crystal; space group; theory; result
Cu₇Ag₂NiPt₂; Pmmm, no. 47; SevenNet-0 (machine-learned potential); "unit cell volume 160.0 Å³; number of formula units Z 1"
Ta₃C₂; P3̄m1, no. 164; r2SCAN; unit cell volume (Z = 4) 255.2 Å³
Ga₂AlLa₃Ba₃Si₃; C2, no. 5; PBEsol; unit cell volume (Z = 2) 689.5 Å³
In₄YN₅; Immm, no. 71; PBE; "cell volume V (20 atoms) 267.2 Å³; volume per atom 13.36 Å³"
GeBi₂Te₄; R3̄m, no. 166; PBE; "cell volume (hexagonal axes) 673.4 Å³; number of formula units Z 3"
AuMoV₂; P4/mmm, no. 123; AM05; "volume of the conventional unit cell 57.99 Å³; number of formula units Z 1"
Pd5Au2O8; P21/c; PBEsol; "unit cell volume 390.6 Å³; number of atoms in the cell 30; volume per atom 13.02 Å³"
Sn₂Ni₃Au₂; R3̄m, no. 166; r²SCAN+rVV10; unit cell volume (hexagonal axes, Z = 3) 325.2 Å³
ZnCo₃Re₂; P3̄m1, no. 164; r2SCAN; "conventional cell volume 150.2 Å³; number of atoms in the cell 12"
InB₃N₄; P4̄3m, no. 215; PET-MAD-S 1.6 (machine-learned potential); "cell volume V (8 atoms) 64.39 Å³; volume per atom 8.048 Å³"
Ti₂CGe MAX phase; -; vdW-DF-cx; "unit cell volume 105.4 Å³; number of formula units Z 2"
ScSb5Se3Te6; Cm; r²SCAN+D3(BJ); conventional cell volume (30 atoms) 917.6 Å³